Simulation summary

Formula	Space group	Functional	Remark	Result
Rh2PtZnO6	Cmmm, No. 65	DFT-r2SCAN	-	volume of the unit cell (Z = 2) 220.8 Å³; volume per atom 11.04 Å³
Nb3TaN4	R-3m, No. 166	DFT (LDA)	-	conventional cell volume (hexagonal axes, 24 atoms) 248.9 Å³; volume per atom 10.37 Å³
aluminum monoselenide	R3m, No. 160	rev-vdW-DF2	-	unit-cell volume (hexagonal axes, 12 atoms) 302.2 Å³
C4H6I2N2Zn	Cmcm, No. 63	vdW-DF3-opt2	-	unit cell volume (Z = 4) 995.5 Å³
SnCdS2	C2/m, No. 12	HSEsol	-	cell volume V (16 atoms) 347.2 Å³
Mg5La2Si3	P4mm, No. 99	r²SCAN+D4	-	unit cell volume (10 atoms) 225.5 Å³
silver chloride	P63/mmc, No. 194	PBEsol+D3(BJ)	-	unit cell volume 76.15 Å³; number of atoms in the cell 4
SnTiS2Se2	C2	DFT-PBEsol	-	unit cell volume (Z = 2) 351.4 Å³
ZnY2ScN	P4/mmm	DFT-PBEsol	-	volume of the conventional unit cell 97.40 Å³; number of atoms in the cell 5
Mg3YCa3LiS8	R-3m, No. 166	DFT-r2SCAN	-	conventional cell volume (hexagonal axes, Z = 3) 972.5 Å³
ZnPb2SeS2	C2/c, No. 15	DFT-HSE06	-	unit cell volume (24 atoms) 589.6 Å³
α-PtZr	-	B3LYP	-	unit cell volume 157.7 Å³; number of formula units Z 4
SnSi2O6	C222, No. 21	DFT-PBE	-	unit cell volume (Z = 2) 296.2 Å³
PuSF	P4/nmm	SevenNet-l3i5 (machine-learned potential)	-	unit cell volume (Z = 2) 115.9 Å³
Ta6CsTe12	P-1, No. 2	r²SCAN+rVV10	-	conventional cell volume (19 atoms) 641.8 Å³; volume per atom 33.78 Å³
GaCdAgTe3	P1, No. 1	r²SCAN+D4	-	volume of the unit cell 190.9 Å³; number of formula units Z 1
Y2ScInN4	Cmmm	PET-MAD-S 1.6+D3(BJ) (machine-learned potential)	-	conventional cell volume 212.8 Å³; number of formula units Z 2
Pb2Ge7Si3	P3m1, No. 156	DFT-PBEsol	-	cell volume V 294.9 Å³; number of atoms in the cell 12
MgAuTa2	Pmmm, No. 47	WC	-	cell volume 70.06 Å³; number of atoms in the cell 4
Ru5Mg2GeSi2	P4/mbm, No. 127	DFT-r2SCAN	-	unit cell volume (20 atoms) 289.4 Å³; volume per atom 14.47 Å³
Ti3As4	Pnma, No. 62	PET-OMat-S (machine-learned potential)	-	cell volume V 520.5 Å³; number of atoms in the cell 28
Bi2Au2Sr	P21/m, No. 11	DFT-PBE	-	unit cell volume 288.7 Å³; number of atoms in the cell 10; volume per atom 28.87 Å³
Al2Sn2O7	C2/c	DFT-HSE06	-	unit cell volume (44 atoms) 568.0 Å³; volume per atom 12.91 Å³
GaPt2B2	P21, No. 4	DFT-r2SCAN	-	unit cell volume (80 atoms) 985.6 Å³; volume per atom 12.32 Å³
LaCsS2	R3m, No. 160	PET-MAD-S 1.6 (machine-learned potential)	-	cell volume V (hexagonal axes) 392.2 Å³; number of atoms in the cell 12; volume per atom 32.69 Å³
HfZr3O8	R-3m, No. 166	SevenNet-0 (machine-learned potential)	-	cell volume (hexagonal axes) 405.2 Å³; number of formula units Z 3; volume per atom 11.25 Å³
SrBaSeSO8	P3m1, No. 156	DFT-PBEsol	-	volume of the conventional unit cell (12 atoms) 210.9 Å³
Ni4RuTa	F-43m, No. 216	HISS	doubtful	volume of the unit cell 293.0 Å³; number of formula units Z 4
Cd4YAsO4	P4/mmm, No. 123	DFT-r2SCAN	-	unit cell volume (Z = 1) 168.4 Å³
CSi3	Pm	rev-vdW-DF2	-	unit cell volume 180.6 Å³; number of atoms in the cell 12; volume per atom 15.05 Å³
Ruddlesden-Popper Zn2K3F7	-	MS0	-	volume of the conventional unit cell 352.7 Å³; number of atoms in the cell 24; volume per atom 14.69 Å³
Cu2GeTe2Se	Cmc21	DFT-r2SCAN	-	unit cell volume (24 atoms) 600.0 Å³; volume per atom 25.00 Å³